Computed values

According to r²SCAN+rVV10, CuK2Sb (space group Cmcm) has a cell volume V (Z = 4) of 506.4 Å³.